DFT results

crystal & space group & functional & Δn (HSE06) & n_HSE06 \\
\hline
ordered Ge0.5Si0.5O2 & I-4 & HSE06, on the structure from r2SCAN, of the electrons alone, at long wavelengths & 0.008 & 1.519 \\
chalcopyrite CuBSe2 & I-42d & HSE06, on the structure from r2SCAN+rVV10, of the electrons alone, at long wavelengths & 0.020 & 2.797 \\